Computed values

r2SCAN meta-GGA run on Y6CoBi2 (space group No. 44) finished: unit-cell volume = 1015 Å³, number of atoms in the cell = 36
r2SCAN+D3(BJ) run on ordered Al0.25Ga0.75As0.25P0.75 (space group No. 160) finished: cell volume V (hexagonal axes, 24 atoms) = 500.5 Å³
r2SCAN+rVV10 run on C8H20Cl2CoN4O4 (space group No. 2) finished: conventional cell volume = 373.6 Å³, number of formula units Z = 1
vdW-DF-cx run on 3R-WS2 (space group No. 160) finished: volume of the conventional unit cell (hexagonal axes, Z = 3) = 159.1 Å³
SevenNet-0 (machine-learned potential) run on InAl4P2As3 (space group No. 119) finished: cell volume = 468.1 Å³, number of formula units Z = 2
r2SCAN meta-GGA run on LaPt2P2 (space group No. 139) finished: cell volume = 360.2 Å³, number of atoms in the cell = 20, volume per atom = 18.01 Å³
vdW-DF3-opt2 run on K4TeSe (space group P4/mmm) finished: unit cell volume (6 atoms) = 242.1 Å³
r2SCAN meta-GGA run on YbIrO3 (space group No. 63) finished: volume of the unit cell = 223.4 Å³, number of formula units Z = 4
BEEF-vdW run on PtTe (space group R-3m) finished: cell volume V (hexagonal axes, 12 atoms) = 295.7 Å³
GGA-PBEsol run on ordered Cd0.25Zn0.75Se0.75Te0.25 (space group No. 160) finished: conventional cell volume (hexagonal axes, 24 atoms) = 602.3 Å³, volume per atom = 25.10 Å³
PET-MAD-S 1.6 (machine-learned potential) run on BaAg4Zn4 (space group No. 87) finished: volume of the unit cell = 380.1 Å³, number of atoms in the cell = 18
HSE06 hybrid DFT run on Fr3KBr3Cl (space group No. 38) finished: volume of the unit cell = 758.7 Å³, number of atoms in the cell = 16
r2SCAN meta-GGA run on HfTiTe4 (space group No. 115) finished: cell volume = 173.4 Å³, number of formula units Z = 1
HISS run on CdHg6S7 (space group R3m) finished: volume of the unit cell (hexagonal axes) = 1065 Å³, number of atoms in the cell = 42
PET-OMat-S (machine-learned potential) run on Sr4SeSTe2 (space group Pmm2) finished: unit cell volume = 270.0 Å³, number of atoms in the cell = 8, volume per atom = 33.75 Å³
MACE-MPA-0 (machine-learned potential) run on Cd3Pr (space group No. 225) (remark: not the ground state) finished: unit-cell volume = 393.6 Å³, number of formula units Z = 4
GGA-PBE run on SrRh2 (space group Fd-3m) finished: cell volume V = 466.6 Å³, number of atoms in the cell = 24
r2SCAN+rVV10 run on FeHfZrS5 (space group No. 12) finished: unit-cell volume (Z = 4) = 652.8 Å³
GGA-PBEsol run on YPd (space group No. 63) finished: cell volume = 172.5 Å³, number of atoms in the cell = 8
BLYP run on tetragonal BaTiO3 (space group No. 99) (remark: doubtful: it relaxed to a cell whose proportions differ from the given one's by over 8%) finished: unit-cell volume (5 atoms) = 72.34 Å³
PET-OMat-S (machine-learned potential) run on HfSn3O8 (space group Pm) finished: unit cell volume (Z = 1) = 170.7 Å³, volume per atom = 14.22 Å³
r2SCAN meta-GGA run on LiAl (space group Pmma) finished: cell volume = 64.40 Å³, number of atoms in the cell = 4
SevenNet-l3i5 (machine-learned potential) run on SrIr2B2 (space group No. 70) finished: unit cell volume = 623.6 Å³, number of formula units Z = 8
PET-MAD-S 1.6 (machine-learned potential) run on ordered Hg0.2Zn0.8S0.2Te0.8 (space group No. 160) finished: cell volume V (hexagonal axes) = 838.2 Å³, number of atoms in the cell = 30